[r2SCAN] La2Rh3PdGe4 (space group P-4m2): ħω_p = 3.84 eV, rms Fermi velocity ⟨v_F²⟩^(1/2) = 4.00 ×10⁵ m/s, product of electrical resistivity ρ and carrier mean free path λ = 14.1 ×10⁻¹⁶ Ω m², minimum plasma energy ħω_p = 2.39 eV, largest principal value of ωp = 4.39 eV, ρλ along the most favorable axis = 10.8 ×10⁻¹⁶ Ω m²
[r2SCAN] Hf2Cr3Si (space group P63/mmc): ħω_p = 2.10 eV, rms Fermi velocity ⟨v_F²⟩^(1/2) = 1.76 ×10⁵ m/s, product of electrical resistivity ρ and carrier mean free path λ = 21.7 ×10⁻¹⁶ Ω m², minimum plasma energy ħω_p = 2.08 eV, largest principal value of ωp = 2.14 eV, ρλ along the most favorable axis = 20.2 ×10⁻¹⁶ Ω m²
[r2SCAN] Ba2Au3ZnIn4 (space group P-4m2, No. 115): ħω_p = 4.59 eV, rms Fermi velocity ⟨v_F²⟩^(1/2) = 6.38 ×10⁵ m/s, product of electrical resistivity ρ and carrier mean free path λ = 15.9 ×10⁻¹⁶ Ω m², minimum plasma energy ħω_p = 3.73 eV, largest principal value of ωp = 4.97 eV, ρλ along the most favorable axis = 12.8 ×10⁻¹⁶ Ω m²
[r2SCAN] VRh8 (space group I4/mmm, No. 139): ħω_p = 5.10 eV, rms Fermi velocity ⟨v_F²⟩^(1/2) = 3.83 ×10⁵ m/s, product of electrical resistivity ρ and carrier mean free path λ = 8.10 ×10⁻¹⁶ Ω m², minimum plasma energy ħω_p = 4.80 eV, largest principal value of ωp = 5.65 eV, ρλ along the most favorable axis = 6.49 ×10⁻¹⁶ Ω m²
[r2SCAN] Ta3Fe (space group P21/m): ħω_p = 3.74 eV, rms Fermi velocity ⟨v_F²⟩^(1/2) = 3.85 ×10⁵ m/s, product of electrical resistivity ρ and carrier mean free path λ = 14.2 ×10⁻¹⁶ Ω m², minimum plasma energy ħω_p = 2.29 eV, largest principal value of ωp = 5.23 eV, ρλ along the most favorable axis = 7.71 ×10⁻¹⁶ Ω m²
[r2SCAN+rVV10] Na2Cu2UTe4 (space group C2/m, No. 12): ħω_p = 1.21 eV, rms Fermi velocity ⟨v_F²⟩^(1/2) = 2.22 ×10⁵ m/s, product of electrical resistivity ρ and carrier mean free path λ = 117 ×10⁻¹⁶ Ω m², minimum plasma energy ħω_p = 0.12 eV, largest principal value of ωp = 2.08 eV, ρλ along the most favorable axis = 42.4 ×10⁻¹⁶ Ω m²
[r2SCAN] NaMg4Pd5 (space group P4/mmm, No. 123): ħω_p = 5.85 eV, rms Fermi velocity ⟨v_F²⟩^(1/2) = 9.02 ×10⁵ m/s, product of electrical resistivity ρ and carrier mean free path λ = 14.2 ×10⁻¹⁶ Ω m², minimum plasma energy ħω_p = 5.42 eV, largest principal value of ωp = 6.05 eV, ρλ along the most favorable axis = 13.2 ×10⁻¹⁶ Ω m²
[r2SCAN] Zr2MoZn (space group P4/mmm): ħω_p = 4.86 eV, rms Fermi velocity ⟨v_F²⟩^(1/2) = 4.25 ×10⁵ m/s, product of electrical resistivity ρ and carrier mean free path λ = 9.59 ×10⁻¹⁶ Ω m², minimum plasma energy ħω_p = 4.19 eV, largest principal value of ωp = 5.16 eV, ρλ along the most favorable axis = 8.58 ×10⁻¹⁶ Ω m²
[r2SCAN+rVV10] 2H-niobium ditelluride: ħω_p = 1.52 eV, rms Fermi velocity ⟨v_F²⟩^(1/2) = 2.26 ×10⁵ m/s, product of electrical resistivity ρ and carrier mean free path λ = 50.9 ×10⁻¹⁶ Ω m², minimum plasma energy ħω_p = 0.40 eV, largest principal value of ωp = 1.84 eV, ρλ along the most favorable axis = 35.0 ×10⁻¹⁶ Ω m²
[r2SCAN] BaPtGa (space group P213, No. 198): ħω_p = 3.18 eV, rms Fermi velocity ⟨v_F²⟩^(1/2) = 4.23 ×10⁵ m/s, product of electrical resistivity ρ and carrier mean free path λ = 23.0 ×10⁻¹⁶ Ω m²
[r2SCAN] Y3Ni4In7 (space group C2/m): ħω_p = 3.43 eV, rms Fermi velocity ⟨v_F²⟩^(1/2) = 4.39 ×10⁵ m/s, product of electrical resistivity ρ and carrier mean free path λ = 19.5 ×10⁻¹⁶ Ω m², minimum plasma energy ħω_p = 2.48 eV, largest principal value of ωp = 4.69 eV, ρλ along the most favorable axis = 10.7 ×10⁻¹⁶ Ω m²
[r2SCAN] Y2IrGeSi (space group C2/m): ħω_p = 2.30 eV, rms Fermi velocity ⟨v_F²⟩^(1/2) = 3.22 ×10⁵ m/s, product of electrical resistivity ρ and carrier mean free path λ = 32.4 ×10⁻¹⁶ Ω m², minimum plasma energy ħω_p = 1.99 eV, largest principal value of ωp = 2.45 eV, ρλ along the most favorable axis = 27.9 ×10⁻¹⁶ Ω m²
[r2SCAN] Mg2InSn3 (space group Cmmm, No. 65): ħω_p = 7.86 eV, rms Fermi velocity ⟨v_F²⟩^(1/2) = 11.8 ×10⁵ m/s, product of electrical resistivity ρ and carrier mean free path λ = 9.81 ×10⁻¹⁶ Ω m², minimum plasma energy ħω_p = 7.17 eV, largest principal value of ωp = 8.29 eV, ρλ along the most favorable axis = 9.17 ×10⁻¹⁶ Ω m²
[r2SCAN+rVV10] Rb2NiMnS4 (space group Fddd, No. 70): ħω_p = 1.81 eV, rms Fermi velocity ⟨v_F²⟩^(1/2) = 2.93 ×10⁵ m/s, product of electrical resistivity ρ and carrier mean free path λ = 49.2 ×10⁻¹⁶ Ω m², minimum plasma energy ħω_p = 0.14 eV, largest principal value of ωp = 3.06 eV, ρλ along the most favorable axis = 18.1 ×10⁻¹⁶ Ω m²
[r2SCAN] Pt15AlSn4 (space group P4/mmm, No. 123): ħω_p = 1.98 eV, rms Fermi velocity ⟨v_F²⟩^(1/2) = 2.78 ×10⁵ m/s, product of electrical resistivity ρ and carrier mean free path λ = 38.0 ×10⁻¹⁶ Ω m², minimum plasma energy ħω_p = 1.01 eV, largest principal value of ωp = 2.31 eV, ρλ along the most favorable axis = 27.8 ×10⁻¹⁶ Ω m²
[r2SCAN] Y12Co6Cu (space group Im-3, No. 204): ħω_p = 1.44 eV, rms Fermi velocity ⟨v_F²⟩^(1/2) = 1.64 ×10⁵ m/s, product of electrical resistivity ρ and carrier mean free path λ = 42.8 ×10⁻¹⁶ Ω m², spin polarization of the current = 19 %
[r2SCAN] La5Ir2Ge5 (space group C2/m): ħω_p = 2.38 eV, rms Fermi velocity ⟨v_F²⟩^(1/2) = 3.38 ×10⁵ m/s, product of electrical resistivity ρ and carrier mean free path λ = 31.4 ×10⁻¹⁶ Ω m², minimum plasma energy ħω_p = 1.80 eV, largest principal value of ωp = 2.88 eV, ρλ along the most favorable axis = 22.7 ×10⁻¹⁶ Ω m²
[r2SCAN] WAlGe (space group F222, No. 22): ħω_p = 3.34 eV, rms Fermi velocity ⟨v_F²⟩^(1/2) = 3.89 ×10⁵ m/s, product of electrical resistivity ρ and carrier mean free path λ = 17.8 ×10⁻¹⁶ Ω m², minimum plasma energy ħω_p = 3.10 eV, largest principal value of ωp = 3.54 eV, ρλ along the most favorable axis = 16.0 ×10⁻¹⁶ Ω m²
[r2SCAN+rVV10] BaSb3 (space group C2/m, No. 12): ħω_p = 1.63 eV, rms Fermi velocity ⟨v_F²⟩^(1/2) = 5.49 ×10⁵ m/s, product of electrical resistivity ρ and carrier mean free path λ = 107 ×10⁻¹⁶ Ω m², minimum plasma energy ħω_p = 0.91 eV, largest principal value of ωp = 2.22 eV, ρλ along the most favorable axis = 61.6 ×10⁻¹⁶ Ω m²
[r2SCAN] MgNi2RhN (space group P4/mmm, No. 123): ħω_p = 4.23 eV, rms Fermi velocity ⟨v_F²⟩^(1/2) = 3.23 ×10⁵ m/s, product of electrical resistivity ρ and carrier mean free path λ = 9.39 ×10⁻¹⁶ Ω m², minimum plasma energy ħω_p = 3.98 eV, largest principal value of ωp = 4.69 eV, ρλ along the most favorable axis = 7.65 ×10⁻¹⁶ Ω m²
[r2SCAN] ErRh2Si2 (space group I4/mmm, No. 139): ħω_p = 4.42 eV, rms Fermi velocity ⟨v_F²⟩^(1/2) = 5.33 ×10⁵ m/s, product of electrical resistivity ρ and carrier mean free path λ = 15.2 ×10⁻¹⁶ Ω m², minimum plasma energy ħω_p = 3.84 eV, largest principal value of ωp = 5.39 eV, ρλ along the most favorable axis = 10.8 ×10⁻¹⁶ Ω m²
[r2SCAN] IrZnSn4 (space group C2/m, No. 12): ħω_p = 4.07 eV, rms Fermi velocity ⟨v_F²⟩^(1/2) = 5.66 ×10⁵ m/s, product of electrical resistivity ρ and carrier mean free path λ = 18.6 ×10⁻¹⁶ Ω m², minimum plasma energy ħω_p = 2.63 eV, largest principal value of ωp = 5.76 eV, ρλ along the most favorable axis = 10.4 ×10⁻¹⁶ Ω m²
[r2SCAN] Ba2InSn3 (space group Fmmm): ħω_p = 3.36 eV, rms Fermi velocity ⟨v_F²⟩^(1/2) = 5.15 ×10⁵ m/s, product of electrical resistivity ρ and carrier mean free path λ = 24.7 ×10⁻¹⁶ Ω m², minimum plasma energy ħω_p = 1.78 eV, largest principal value of ωp = 4.72 eV, ρλ along the most favorable axis = 13.9 ×10⁻¹⁶ Ω m²
[r2SCAN] hcp Cd (space group P63/mmc): ħω_p = 7.87 eV, rms Fermi velocity ⟨v_F²⟩^(1/2) = 15.3 ×10⁵ m/s, product of electrical resistivity ρ and carrier mean free path λ = 12.5 ×10⁻¹⁶ Ω m², minimum plasma energy ħω_p = 7.76 eV, largest principal value of ωp = 8.07 eV, ρλ along the most favorable axis = 12.5 ×10⁻¹⁶ Ω m²
[r2SCAN] Pt2MnAl (space group P4/mmm, No. 123): ħω_p = 4.81 eV, rms Fermi velocity ⟨v_F²⟩^(1/2) = 8.52 ×10⁵ m/s, product of electrical resistivity ρ and carrier mean free path λ = 18.9 ×10⁻¹⁶ Ω m², minimum plasma energy ħω_p = 3.17 eV, largest principal value of ωp = 7.01 eV, ρλ along the most favorable axis = 9.32 ×10⁻¹⁶ Ω m²
[r2SCAN] YPt2Al3 (space group P6/mmm, No. 191): ħω_p = 4.28 eV, rms Fermi velocity ⟨v_F²⟩^(1/2) = 6.07 ×10⁵ m/s, product of electrical resistivity ρ and carrier mean free path λ = 17.8 ×10⁻¹⁶ Ω m², minimum plasma energy ħω_p = 3.64 eV, largest principal value of ωp = 5.34 eV, ρλ along the most favorable axis = 13.0 ×10⁻¹⁶ Ω m²
[r2SCAN] Ba3Pt4Sn4 (space group Immm, No. 71): ħω_p = 3.21 eV, rms Fermi velocity ⟨v_F²⟩^(1/2) = 4.72 ×10⁵ m/s, product of electrical resistivity ρ and carrier mean free path λ = 24.4 ×10⁻¹⁶ Ω m², minimum plasma energy ħω_p = 1.81 eV, largest principal value of ωp = 4.00 eV, ρλ along the most favorable axis = 16.3 ×10⁻¹⁶ Ω m²
[r2SCAN] Ti2VCo (space group P4/mmm): ħω_p = 2.25 eV, rms Fermi velocity ⟨v_F²⟩^(1/2) = 1.93 ×10⁵ m/s, product of electrical resistivity ρ and carrier mean free path λ = 23.4 ×10⁻¹⁶ Ω m², minimum plasma energy ħω_p = 1.92 eV, largest principal value of ωp = 2.40 eV, ρλ along the most favorable axis = 19.9 ×10⁻¹⁶ Ω m²
[r2SCAN] YCo3B2 (space group P6/mmm, No. 191): ħω_p = 3.01 eV, rms Fermi velocity ⟨v_F²⟩^(1/2) = 3.30 ×10⁵ m/s, product of electrical resistivity ρ and carrier mean free path λ = 19.8 ×10⁻¹⁶ Ω m², minimum plasma energy ħω_p = 1.99 eV, largest principal value of ωp = 4.39 eV, ρλ along the most favorable axis = 9.63 ×10⁻¹⁶ Ω m²
[r2SCAN] NiIrZn2 (space group P4/mmm, No. 123): ħω_p = 5.58 eV, rms Fermi velocity ⟨v_F²⟩^(1/2) = 7.32 ×10⁵ m/s, product of electrical resistivity ρ and carrier mean free path λ = 12.4 ×10⁻¹⁶ Ω m², minimum plasma energy ħω_p = 5.07 eV, largest principal value of ωp = 5.82 eV, ρλ along the most favorable axis = 11.3 ×10⁻¹⁶ Ω m²
[r2SCAN] Zr2TiNi2Pd2As4 (space group Pm, No. 6): ħω_p = 0.97 eV, rms Fermi velocity ⟨v_F²⟩^(1/2) = 2.18 ×10⁵ m/s, product of electrical resistivity ρ and carrier mean free path λ = 125 ×10⁻¹⁶ Ω m², minimum plasma energy ħω_p = 0.78 eV, largest principal value of ωp = 1.06 eV, ρλ along the most favorable axis = 106 ×10⁻¹⁶ Ω m²
[r2SCAN] Ca3Mg2Cu4 (space group C2/m, No. 12): ħω_p = 4.78 eV, rms Fermi velocity ⟨v_F²⟩^(1/2) = 6.12 ×10⁵ m/s, product of electrical resistivity ρ and carrier mean free path λ = 14.4 ×10⁻¹⁶ Ω m², minimum plasma energy ħω_p = 3.54 eV, largest principal value of ωp = 5.51 eV, ρλ along the most favorable axis = 11.4 ×10⁻¹⁶ Ω m²